Calculated properties

With DFT-r2SCAN, we obtain for Y2NiPt4Ge3 (P-4m2) a cell volume V (Z = 1) of 178.9 Å³. With DFT-PBEsol, we obtain for NaCuO2 (C2/m) a cell volume V (8 atoms) of 92.29 Å³ and a volume per atom of 11.54 Å³. With SevenNet-l3i5 (machine-learned potential), we obtain for orthorhombic BaPd (Pnma) a conventional cell volume (Z = 4) of 248.9 Å³. Calculations on Ti2Cd (I4/mmm) with DFT-PBE yield a cell volume V (6 atoms) of 110.7 Å³ and a volume per atom of 18.45 Å³. With r2SCAN+U+rVV10, we obtain for triclinic Y₆CoI₁₀ (P1̄) a unit cell volume (17 atoms) of 615.4 Å³. Calculations on monoclinic Pt₅Ga (C2/m) with MACE-MPA-0 (machine-learned potential) yield a unit cell volume of 185.3 Å³ and a number of atoms in the cell of 12. With PET-OMAD-S (machine-learned potential), we obtain for rhombohedral ordered Hg₀.₅Zn₀.₅Se (R3m) a volume of the unit cell (hexagonal axes, 12 atoms) of 305.3 Å³. With DFT-PBE, we obtain for orthorhombic silver nickelate (Cmcm) a cell volume of 186.7 Å³ and a number of atoms in the cell of 16. Calculations on orthorhombic Mn₂FeAl₅ (Amm2) with DFT-PBEsol yield a unit-cell volume of 423.1 Å³ and a number of formula units Z of 4. Calculations on hexagonal Cr₆IrPd (P6̄m2) with DFT-PBE yield a volume of the conventional unit cell of 100.9 Å³ and a number of atoms in the cell of 8. With DFT-r2SCAN, we obtain for cubic RuRhAlSi (F4̄3m) a conventional cell volume (16 atoms) of 203.5 Å³. Calculations on triclinic Sr₂LaAgHf₂Zr₂O₁₂ (P1) with DFT-r2SCAN yield a unit cell volume (Z = 1) of 271.8 Å³. Calculations on orthorhombic La₅IrAu₂N (Cmc2₁) with DFT-r2SCAN yield a volume of the unit cell of 1009 Å³ and a number of formula units Z of 4. Calculations on Nb3Sb (Pm-3n) with DFT-r2SCAN yield a volume of the conventional unit cell of 147.3 Å³ and a number of atoms in the cell of 8. Calculations on tetragonal ordered Mg₀.₅Cd₀.₅Se (P4̄m2) with DFT-PBEsol yield a conventional cell volume (4 atoms) of 108.6 Å³. With WC, we obtain for Rb2AuI (Cmcm) a conventional cell volume (16 atoms) of 660.5 Å³.